Calculated properties

According to rMS-RPBEl, F6 Na2 Ti1 (space group P-31m, No. 162) has a formation energy of -3.06 eV atom⁻¹.
According to r²SCAN+U+rVV10, Br2 V1 (space group R-3m, No. 166) has a formation energy of -1.21 eV atom⁻¹. As measured, Br2 V1 (hexagonal, P-3m1) has a formation enthalpy of -364.4 kJ/mol (298 K).
According to r²SCAN shifted to the HSE06 gap, O8 Ru1 S2 Tl1 (space group R-3, No. 148) has a calculated offset of the absorption onset above the band gap of 0.06 eV, an optical absorption edge at 10 μm⁻¹ (direct transitions only) of 4.25 eV, an absorption coefficient at 589 nm from direct transitions of 0.00 per μm and a photovoltaic efficiency limit of a 0.5 μm film from direct optical transitions of 3.7 %.
According to DFT-LDA, Al1 Ga2 Pt2 (space group P-3m1, No. 164) has a calculated energy band gap of 0.00 eV.
According to r²SCAN+U, H3 Na1 Ni2 O10 S2 (space group C2/m, No. 12) has a shear modulus of 41 GPa and a Young's modulus E of 102 GPa.
At the DFT (r2SCAN) level, Ba2 Pt4 Sb3 Sn1 (space group P-4m2, No. 115) shows an electronic DOS at the Fermi energy of 0.47 per eV per atom.
At the DFT (PBEsol) level, Ag1 Ge1 (space group P6/mmm, No. 191) shows a formation energy of 0.33 eV atom⁻¹.
According to hybrid DFT (HSE06), a (0 1 0) slab of Hf1 Pt1 Si1 (space group P2_1/m, No. 11) (7.8 Å thick film) (remark: doubtful: it includes the strain energy of another functional's geometry) has an E_surf of 2.46 J/m^2.
At the hybrid DFT (HSE06) level, F4 Na1 Sb1 (space group P2_1/c, No. 14) shows a calculated Eg (monolayer) of 5.99 eV.
According to hybrid DFT (HSE06), K1 La1 S1 Se1 (space group R3m, No. 160) has a calculated energy band gap of 3.19 eV.
According to r²SCAN with HSE06 band edges, a silicon vacancy in O5 Si1 Sr1 Ti1 (space group C2/c, No. 15) (at the chemical potential limit most favorable to the defect) has a defect formation energy at the valence band maximum (q = -2) of 9.04 eV, a defect formation energy at the valence band maximum (q = -3) of 11.37 eV and a defect formation energy at the valence band maximum (q = -4) of 13.19 eV.
At the r²SCAN+D3(BJ) level, S1 Se3 Te2 Zr3 (space group P3m1, No. 156) shows a formation energy of -1.45 eV atom⁻¹.